DFT results

DFT-r2SCAN predicts that ε-Al8Fe5 has a unit cell volume (52 atoms) of 683.8 Å³ and a volume per atom of 13.15 Å³.

DFT-HSE06 gives pyrophanite (manganese(II) titanate) [R-3] a unit-cell volume (hexagonal axes) of 324.6 Å³ and a number of formula units Z of 6.

DFT-HSE06 gives cubic Mo6NiRh [Pm-3] a cell volume V (Z = 1) of 116.6 Å³.

DFT-HSE06 gives monoclinic Na2S3ScSeY [Pm] a cell volume of 177.2 Å³, a number of formula units Z of 1 and a volume per atom of 22.15 Å³.

r²SCAN+rVV10 gives NaLiCd2Al2F12 [P312] a volume of the unit cell (18 atoms) of 212.6 Å³.

rev-vdW-DF2 predicts that monoclinic AuS6Ta2 [C2/m] has a volume of the conventional unit cell (Z = 2) of 356.0 Å³.

PET-MAD-S 1.6 (machine-learned potential) predicts that tetragonal InN2Sc [P4/mmm] has a volume of the unit cell of 47.93 Å³, a number of formula units Z of 1 and a volume per atom of 11.98 Å³.

r²SCAN+rVV10 gives Mo2S [P4/nmm] a volume of the conventional unit cell (Z = 2) of 97.38 Å³.

r²SCAN+rVV10 gives monoclinic B2F2GeO3 [Cm] a unit cell volume of 152.7 Å³ and a number of formula units Z of 2.

DFT (LDA) predicts that Na2MgZnAs2 [P-4m2] has a volume of the unit cell of 121.3 Å³, a number of formula units Z of 1 and a volume per atom of 20.22 Å³.

DFT-PBE predicts that PbI2 [C2/m] has a cell volume V of 1489 Å³ and a number of formula units Z of 10.

DFT-PBE gives rhombohedral Al2LuO6Y [R3] a cell volume (hexagonal axes) of 311.3 Å³ and a number of atoms in the cell of 30.